First-principles data

[PBEsol] Sc2Co2MnFeGe4 (C222) (remark: not the ground state): net moment per formula unit = 2.27 μB